## ZnAl$_4$As$_4$Te in #82
r²SCAN results
cell volume (Z = 2): 480.0 Å³

## LiMgPtSn in #216
PBEsol results
cell volume (Z = 4): 263.9 Å³

## Ba$_5$AuZn$_4$ in #123
HSE06 results
cell volume (10 atoms): 345.5 Å³

## BiAgO$_2$ in #166
PBEsol results
cell volume (hexagonal axes): 217.7 Å³
number of atoms in the cell: 12
volume per atom: 18.14 Å³

## NaPH2S4 in Fdd2
r²SCAN+rVV10 results
cell volume (64 atoms): 1239 Å³

## PdNiTe in #62
r²SCAN+rVV10 results
cell volume: 196.7 Å³
number of atoms in the cell: 12

## TiCu$_4$As$_2$P$_2$ in #156
r²SCAN+rVV10 results
cell volume: 1102 Å³
number of formula units Z: 8

## VCoSi in P-62m
MACE-MPA-0 (machine-learned potential) results
cell volume (9 atoms): 108.1 Å³

## SrNi$_3$O$_4$ in #223
r²SCAN results
cell volume (Z = 2): 169.9 Å³

## Co2PtNi in Pmmm
LDA results
cell volume (Z = 1): 45.57 Å³
volume per atom: 11.39 Å³

## GeSn$_2$N$_4$ in #6
PBE results
cell volume (Z = 2): 215.9 Å³

## Y$_2$S$_3$ in #12
r²SCAN results
cell volume: 518.4 Å³
number of formula units Z: 4

## oP10-CrB$_4$
r²SCAN+rVV10 results
cell volume (10 atoms): 72.70 Å³

## HeNiF$_3$ in #225
r²SCAN+U results
cell volume (40 atoms): 419.6 Å³

## MgCd$_3$Te$_4$ in #160
r²SCAN results
cell volume (hexagonal axes): 836.9 Å³
number of formula units Z: 3

## beta-MgMoO$_4$
r²SCAN results
cell volume: 642.2 Å³
number of formula units Z: 8